First-principles data

At the PBEsol, harmonic, at constant volume level, SmRuGe [Pnma] shows a PBEsol harmonic phonon heat capacity CV at 298 K of 71.4 J/(mol K).

At the PBEsol, harmonic, at constant volume level, half-Heusler PbPdZr [F-43m] shows a PBEsol harmonic phonon heat capacity CV at 298 K of 71.7 J/(mol K).

At the PBEsol, harmonic, at constant volume level, IrLiSb [P4/nmm] (element: Sb) shows a PBEsol harmonic phonon heat capacity CV at 298 K of 68.1 J/(mol K).

At the PBEsol, harmonic, at constant volume level, PrAu2Si2 [I4/mmm] shows a PBEsol harmonic phonon heat capacity CV at 298 K of 116.0 J/(mol K).

At the PBEsol, harmonic, at constant volume level, SnHgAg2S4 [I-4] shows a PBEsol harmonic phonon heat capacity CV at 298 K of 186.4 J/(mol K).

At the PBEsol, harmonic, at constant volume level, TlScAlF7 [Pm] (element: Tl) shows a PBEsol harmonic phonon heat capacity CV at 298 K of 207 J/(mol K).

According to PBEsol, harmonic, at constant volume, Al2Au2La [I4/mmm] (element: Au) has a PBEsol harmonic phonon heat capacity CV at 298 K of 117.5 J/(mol K).

According to PBEsol, harmonic, at constant volume, HfSb2 (hafnium diantimonide) [I4/mcm] (element: Sb) has a PBEsol harmonic phonon heat capacity CV at 298 K of 72.3 J/(mol K).